According to r²SCANh, rhombohedral Sr2CrRuO6 in #148 has an Eg (r2SCANh) of 1.65 eV and a r²SCANh direct–fundamental gap difference of 0.15 eV.

According to r²SCANh, trigonal YGeRuO6 in #163 has an Eg (r2SCANh) of 2.23 eV and a r²SCANh direct–fundamental gap difference of 0.19 eV.